Formula & Symmetry & Case & Functional & Remark & Result \\
\hline
Cu$_{3}$SbSe$_{3}$ & No. 62 & Cu vacancy, site 4c at 0.21 0.25 0.05, in the growth that favours it most & r²SCAN with HSE06 band edges & - & formation energy with Fermi level at valence band top (charge 0) 0.35 eV; formation energy with Fermi level at valence band top (charge -1) 0.38 eV \\
MgIrCl$_{6}$ & No. 5 & - & r²SCAN+rVV10 & - & resistivity times mean free path along worst axis 84.8 ×10⁻¹⁶ Ω m²; spin polarisation of current -100 % \\
Rb$_{2}$CdSnBr$_{6}$ & No. 148 & - & r²SCAN+rVV10 shifted to the HSE06 gap & - & refractive index at 589 nm (across c) 2.21; refractive index at 589 nm (along c) 2.15 \\
LaYCu2As4 & P4mm & - & r2SCAN & - & plasma frequency 5.22 eV; rms Fermi velocity 10.6 ×10⁵ m/s; resistivity times mean free path 21.3 ×10⁻¹⁶ Ω m²; lowest plasma frequency 0.99 eV; highest plasma frequency 6.35 eV; resistivity times mean free path along best axis 14.4 ×10⁻¹⁶ Ω m² \\
InPO$_{4}$ & No. 65 & +5.4% shear strain between [010] and [100] & r2SCAN & doubtful: two programs disagree under PBEsol & lowest optical phonon at the zone centre (negative if imaginary) -137.5 cm⁻¹ \\
LiAgIrF$_{6}$ & No. 15 & - & r2SCAN & - & electrons per atom (filled shells, Ag 4d) 9.9; band centre from the valence band top (filled shells, Ag 4d) -1.40 eV; electrons per atom (filled shells, Ir 5d) 6.5; band centre from the valence band top (filled shells, Ir 5d) -3.42 eV; electrons per atom (filled shells, F 2p) 5.6; band centre from the valence band top (filled shells, F 2p) -5.08 eV \\
ScCu & Pnma & - & r2SCAN & - & energy of formation -0.2 eV/atom \\
Cs$_{5}$S$_{2}$F & No. 15 & - & r²SCAN+rVV10 & - & field gradient Vzz (S) 1.18 ×10²¹ V/m²; field gradient's asymmetry (S) 0.40; quadrupole coupling size (S) 1.98 MHz; highest NQR line (S) 1.02 MHz; field gradient Vzz (F) 0.63 ×10²¹ V/m²; field gradient's asymmetry (F) 0.46 \\